Crystal	Space group	System	Method	Result
Be2S4Si	I-4, tetragonal	sulfur-site phosphorus (P_S)	the study of a defect (r²SCAN, against HSE06's band edges)	E_form (mid-gap Fermi level, growth conditions favoring the defect) 1.35 eV
LaN3W	Ima2, orthorhombic	interstitial hydrogen (H_i)	the study of a defect (r²SCAN, against HSE06's band edges)	E_form (mid-gap Fermi level, growth conditions favoring the defect) 0.49 eV; defect formation energy of the +1 hydrogen interstitial at the valence band edge with respect to gaseous H2 -0.23 eV
Li2MgS2	P-3m1, trigonal	sulfur-site phosphorus (P_S)	the study of a defect (r²SCAN+rVV10, against HSE06's band edges)	E_form (mid-gap Fermi level, growth conditions favoring the defect) 0.76 eV
PaO(PO4)	C2/c	interstitial H	the study of a defect (r²SCAN, against HSE06's band edges)	E_form (mid-gap Fermi level, growth conditions favoring the defect) 0.19 eV